Computed values

Formula & Space group & Case & Theory & Result \\
\hline
(001)-oriented BiCuCa surface & P4/nmm, #129 & slab thickness = 13.8 Å & PBEsol & average nearest-neighbor distance 2.858 Å; film thickness measured between the outermost atomic centers 10.73 Å; minimum nearest-neighbour distance 2.783 Å \\
Al$_{19}$AuLa$_{5}$ & I4mm, #107 & - & r²SCAN & electronic density of states N(E$_{F}$) with SO coupling 0.51 per eV per atom \\